## Al2TaO4(PO4) (space group I-4)
r2SCAN+rVV10 results
total moment μ_tot: 0.00 μB per formula unit